{"formula": "Ca3Cu7Ga2", "sg": "R-3m", "xc": "r²SCAN", "absorption cross section per particle volume (C_abs/V) for a small sphere immersed in water, 400 to 700 nm [μm²/μm³]": 27, "absorption cross section per particle volume (C_abs/V) for a small sphere immersed in water, 700 to 1350 nm [μm²/μm³]": 3.6}
{"formula": "Ca₂Au₃In₄Si₂", "sg": "Cmmm, #65", "xc": "r²SCAN", "formation energy [eV/atom]": -0.50}